formula & space group & functional & result \\
\hline
SrLaPt₂As₂ & P3̄m1, #164 & r²SCAN & plasma frequency along the a axis 4.4 eV; c-axis plasma frequency 0.56 eV \\
Ti₃CuO & Cmcm, #63 & r²SCAN & free-carrier plasma frequency 2.9 eV; v_F,rms 0.23 ×10⁶ m/s; electronic density of states N(E_F) for both spin directions 0.77 per eV per atom; electron-phonon coupling parameter λ_ep 0.58; λ_tr 0.69; phonon energy at which the cumulative transport electron-phonon coupling reaches half its total 19 meV \\
Hf₂NbTe₂ & I4/mmm, #139 & PBEsol+SOC & free-carrier plasma frequency 3.5 eV; v_F,rms 0.49 ×10⁶ m/s; electronic density of states N(E_F) for both spin directions 0.46 per eV per atom; electron-phonon coupling parameter λ_ep 0.33; λ_tr 0.33; phonon energy at which the cumulative transport electron-phonon coupling reaches half its total 16 meV \\